Simulation summary

Task: estimate the HSE06 hybrid DFT result for tetragonal Ru3WTi4 (#123) (on the lattice of Ti4WCo3) (remark: doubtful).
Answer: average DOS within approximately ±0.2 eV of the Fermi level 0.389 states/eV per atom

Q: What does r2SCAN meta-GGA give for tetragonal Zn4Au4Cu (#139)?
A: The Im ε_inter at ħω = 3 eV is 8.3 and the Im ε_inter at ħω = 5 eV is 4.6.

Q: What does r2SCAN meta-GGA give for WFe14Al (P4/mmm)?
A: The cell volume per atom is 12 Å3/atom.

Task: estimate the r²SCAN+rVV10 result for orthorhombic NpBa2S4 (#55).
Answer: zz component of the Ba electric-field-gradient tensor in its principal axis system -8.18 ×10²¹ V/m², η of the EFG at Ba 0.41, Ba NQCC (absolute value) 46.7 MHz and maximum barium nuclear quadrupole resonance (NQR) frequency 24.0 MHz

Task: estimate the B3LYP result for Ca4PrO(BO3)3 (Cm) (remark: 4f levels left out).
Answer: computed smallest direct band-gap energy E_g,dir 6.30 eV

Task: estimate the r2SCAN meta-GGA result for a random substitutional alloy of GaxIn1−xTaO4 (x = 0.1) (#13).
Answer: mixing energy 5.2 meV per atom, alloy interaction parameter 0.344 eV per shared site, theoretical density 8.24 g/cm3 and excess volume relative to Vegard's law 0.0 %

Task: estimate the HSE06 hybrid DFT result for tetragonal CrCu2S4 (#111) (+2% biaxial strain in the (001) plane).
Answer: computed min. direct gap 1.364 eV

Q: What does r²SCAN+rVV10 give for the MnAs(10-10)/TbTe(100) interface?
A: The ideal work of separation is 1.28 J m-2, the minimum distance across the interface d_min is 2.72 Å and the contact potential difference V_CPD is 1.53 eV.